Simulation summary

an optimally tuned hybrid (PBE-based) run on NiAs-type magnesium selenide finished: tuned short-range Fock exchange fraction α = 37.5 %, Wannier spread Ω of the orbital used for tuning = 2.25 Å²